Simulation summary

Cu₃O₁₆P₄Sn [Pm, no. 6] by DFT-r2SCAN → stiffness coefficient c44 34.1 GPa, stiffness coefficient c55 32.7 GPa, stiffness coefficient c66 5.9 GPa, stiffness coefficient c15 2.8 GPa, stiffness coefficient c25 2.4 GPa, stiffness coefficient c35 15.5 GPa